With r²SCAN, we obtain for Hf4AuZn (P4/mmm) an average Bader charge of Au of -1.52 e and an average Bader charge of Zn of -1.16 e.